DFT results

DFT (r2SCAN) predicts that AcAlPuO6 [P312] has an E_hull of 86 meV/atom, an atomisation energy per atom of 6.16 eV/atom, a density of 7.58 g/cc and a DFT+SOC formation energy of -3.160 eV/atom.
r2SCAN+rVV10 predicts that Rb₂As₂Se₃S [No. 1] has an E_hull of 29 meV/atom, an atomisation energy per atom of 3.07 eV/atom and a density of 3.81 g/cc.